AgPO3 in P2_12_12_1, #19 by r2SCAN+rVV10 → volume of the conventional unit cell (Z = 4) 256.2 Å³
C6H14N4O4S2 in P-1, #2 by r2SCAN+D4 → volume of the conventional unit cell (30 atoms) 303.1 Å³
L10 IrNb by HSE → volume of the conventional unit cell 31.27 Å³, number of formula units Z 1
ZnNiHfMg in F-43m, #216 by r²SCAN → volume of the conventional unit cell 251.3 Å³, number of atoms in the cell 16
Hf2O in P4_2/mnm, #136 by rMS-RPBEl → volume of the conventional unit cell (6 atoms) 92.21 Å³
ScNbS4 in C2/m by r2SCAN+rVV10 → volume of the conventional unit cell 253.0 Å³, number of atoms in the cell 12
CaCu5-type Ni5Th by r²SCAN → volume of the conventional unit cell (Z = 1) 82.32 Å³, volume per atom 13.72 Å³
Ca2SiO4 in C2/c by HSE → volume of the conventional unit cell 382.1 Å³, number of formula units Z 4, volume per atom 13.65 Å³
PdCl4 in I4_1md, #109 by r²SCAN → volume of the conventional unit cell 457.5 Å³, number of atoms in the cell 20, volume per atom 22.87 Å³
SrP2O6 in P21/c by r2SCAN0 → volume of the conventional unit cell 989.3 Å³, number of formula units Z 8, volume per atom 13.74 Å³
CsInRuH6 in P312 by SevenNet-0+D3(BJ) (machine-learned potential) → volume of the conventional unit cell 128.3 Å³, number of formula units Z 1
VTi6SiC4 in P-6m2, #187 by GGA-PBEsol → volume of the conventional unit cell 142.9 Å³, number of atoms in the cell 12
SiCl3Br in Pmn21 by rVV10 → volume of the conventional unit cell 289.4 Å³, number of atoms in the cell 10
zinc-blende ZnSe in F-43m, #216 by GGA-PBEsol → volume of the conventional unit cell 179.2 Å³, number of formula units Z 4, volume per atom 22.40 Å³
MnTaSe2Te2 in P-6m2 by rVV10 (remark: not the ground state) → volume of the conventional unit cell 146.7 Å³, number of atoms in the cell 6
CoMnTiHf in P4mm, #99 by r²SCAN → volume of the conventional unit cell (4 atoms) 56.59 Å³
anatase-type ZrO2 in I41/amd by rigid-ion Morse (force field) → volume of the conventional unit cell (Z = 4) 171.0 Å³
PtPbN in P4_2/mmc, #131 by LDA → volume of the conventional unit cell 111.4 Å³, number of atoms in the cell 6, volume per atom 18.56 Å³
Ga2Li2SeTe3 in C2, #5 by r²SCAN → volume of the conventional unit cell 452.1 Å³, number of formula units Z 2
Ti2NiCoO6 in R3, #146 by CHGNet 0.3.0 (machine-learned potential) (remark: not the ground state) → volume of the conventional unit cell (hexagonal axes) 313.7 Å³, number of atoms in the cell 30, volume per atom 10.46 Å³
Pb3S2Se in I4/mmm by r²SCAN → volume of the conventional unit cell (12 atoms) 331.4 Å³
η-carbide Co3W3C by r²SCAN → volume of the conventional unit cell (112 atoms) 1341 Å³, volume per atom 11.97 Å³
MnHfGe in P4/nmm, #129 by r²SCAN → volume of the conventional unit cell (6 atoms) 100.5 Å³
MoNbS4 in Cm, #8 by GFN1-xTB (tight binding) (remark: doubtful: it relaxed to a cell whose proportions differ from the given one's by over 8%) → volume of the conventional unit cell 198.1 Å³, number of atoms in the cell 12